Within r²SCAN, Zn3P6N12Cl (R3m) is found to have a J<sub>s</sub> of 0.042 T and a Fermi-level spin polarization of -95 %.
Within r2SCAN+rVV10, C<sub>6</sub>H<sub>8</sub>AgIN<sub>2</sub> (P-1) is found to have an elastic constant C<sub>11</sub> of 19.6 GPa, an elastic constant C<sub>12</sub> of 10.5 GPa, an elastic constant C<sub>13</sub> of 12.8 GPa, an elastic constant C<sub>22</sub> of 13.4 GPa, an elastic constant C<sub>23</sub> of 11.5 GPa and an elastic constant C<sub>33</sub> of 21.7 GPa.
Within r2SCAN+SOC, a neutral vacancy on the Sn sublattice (V<sub>Sn</sub>) (site 3 of 3) in ordered Sn<sub>0.5</sub>Ge<sub>0.5</sub>Te (C2) (36 atoms per supercell, pure elements as reference) (remark: doubtful: it includes the strain energy of another functional's geometry) is found to have a defect formation enthalpy ΔH<sub>f</sub> of 0.50 eV.
Within r²SCAN, manganese palladium indium antimonide (Mn<sub>2</sub>Pd<sub>4</sub>InSb) (P4/mmm) is found to have a shear modulus G of 30 GPa and an E-modulus of 84 GPa.
Within r2SCAN+rVV10, cesium cadmium tin chloride (Cs<sub>2</sub>CdSnCl<sub>6</sub>) (Fm-3m) is found to have a conduction-band density-of-states effective mass of 0.83 m0, a conduction band effective density of states N<sub>c</sub> at room temperature of 1.9e+19 cm^-3, a ΔE to next CB of 2.30 eV, a hole effective mass m<sub>h</sub>* of 0.62 m0, a m*<sub>DOS</sub>,h of 2.3 m0 and an effective density of states at the valence band edge at room temperature of 8.6e+19 cm^-3.
Within r²SCAN, Na2AlSi3ON5 (P31) is found to have a K<sub>0</sub> of 179 GPa.
HfPd5Zn4 (P4/mmm) was studied in r²SCAN, where its real part of the relative permittivity at 633 nm equals -8.8 and its ε″(633 nm) equals 9.5.
Within r2SCAN+rVV10, silver iodide (AgI<sub>2</sub>) (P-1) is found to have a formation energy of -0.17 eV/atom.
V on Ga's site in BaNdGaO4 (P212121) was studied in r2SCAN with HSE06 band edges, where its unpaired electron count at charge +2 equals 0.00, its unpaired electron count at charge +1 equals 1, its unpaired electron count at charge 0 equals 2, its unpaired electron count at charge -2 equals 2, its unpaired electron count at charge -3 equals 3 and its unpaired electron count at charge -4 equals 4.
Within r²SCAN, Bi<sub>2</sub>Li<sub>8</sub>Po (Immm) is found to have an electron effective mass along the a axis of 0.29 m0, a m<sub>e</sub>*[001] of 0.33 m0 and an electron effective mass along b of 0.77 m0.
lead tin selenide (PbSnSe<sub>2</sub>) (P4/mmm) was studied in r2SCAN+rVV10, where its R(450 nm) equals 63 %, its R(550 nm) equals 58 %, its R(633 nm) equals 53 % and its R(650 nm) equals 52 %.
Within r2SCAN+rVV10 shifted to the HSE06 gap, copper tin chloride (Cu<sub>2</sub>Sn<sub>2</sub>Cl<sub>7</sub>) (C2/m) is found to have a photon energy hν at the 10 per micron onset of direct absorption of 1.36 eV and an ideal solar cell efficiency for a 0.5 μm thick absorber with direct absorption only of 27.4 %.
Within r²SCAN, Ca2(O2)Cl3 (C2/m) is found to have a cell volume per atom of 22.0 Å³/atom.
tungsten cobalt boride (WCo<sub>2</sub>B<sub>4</sub>) (Immm) was studied in r²SCAN, where its elastic constant C<sub>44</sub> equals 189 GPa, its elastic constant C<sub>55</sub> equals 206 GPa and its elastic constant C<sub>66</sub> equals 193 GPa.
La5Mg3 (P4/mmm) was studied in r²SCAN, where its R(450 nm) equals 59 %, its R(550 nm) equals 64 %, its R(633 nm) equals 64 % and its R(650 nm) equals 64 %.
Within OFR2, CrIr<sub>2</sub>Ni<sub>9</sub> intermetallic (P4/mmm) (at the lattice parameters of CrFe<sub>2</sub>Ni<sub>9</sub>) is found to have a magnetization M of 0.21 μ_B/atom.
Within r²SCAN, Na5BrI4 (I4/mmm) is found to have a cell volume per atom of 32.4 Å³/atom.
Within HSE06 with spin–orbit coupling, free carriers (electrons) in calcium germanide (Ca<sub>2</sub>Ge) (Pnma) is found to have an absolute Seebeck coefficient S(T = 900 K) at doping level N = 1e+18 cm⁻³ of -403 μV K⁻¹, an absolute Seebeck coefficient S(T = 900 K) at doping level N = 1e+19 cm⁻³ of -404 μV K⁻¹, an absolute Seebeck coefficient S(T = 900 K) at doping level N = 1e+20 cm⁻³ of -235 μV K⁻¹ and an absolute Seebeck coefficient S(T = 900 K) at doping level N = 1e+21 cm⁻³ of -110 μV K⁻¹.
Within r2SCAN with HSE06 band edges, B on Si's site in Ag4SiO4 (P42/n) (in equilibrium with the phases into which the crystal would decompose) (remark: further charges may be stable) is found to have a defect formation energy at the valence band maximum (q = -1) of 1.59 eV.
Within r²SCAN, aluminum zirconium oxide (Al<sub>4</sub>Zr<sub>3</sub>O<sub>12</sub>) (P4/nbm) is found to have a crystal density of 4.29 g cm⁻³, an energy above the lowest-energy combination of other phases of 93 meV atom⁻¹ and an atomization energy per atom of 6.86 eV/atom.
strontium lead tungsten oxide (SrPbWO<sub>6</sub>) (P312) was studied in r²SCAN, where its formation energy equals -2.11 eV/atom.
The (100) facet of scandium iridium arsenide (ScIrAs) (Pnma) was studied in RPBE, where its RPBE E<sub>ad</sub>(CO) equals -1.10 eV.
Within r²SCAN, Ba<sub>13</sub>Ca<sub>2</sub> intermetallic (P-1) is found to have an elastic constant C<sub>44</sub> of 9.7 GPa, an elastic constant C<sub>55</sub> of 7.5 GPa, an elastic constant C<sub>66</sub> of 7.4 GPa, an elastic constant C<sub>14</sub> of 0.2 GPa, an elastic constant C<sub>15</sub> of 2.5 GPa and an elastic constant C<sub>16</sub> of -2.6 GPa.
Within r²SCAN, Li5VO4 (P-1) is found to have a MFA critical temperature T<sub>c</sub> of 159 K, a Curie–Weiss temperature of -154 K, an energy width of the spin-wave spectrum of 43 meV and a maximum magnon propagation speed of 20 km s⁻¹.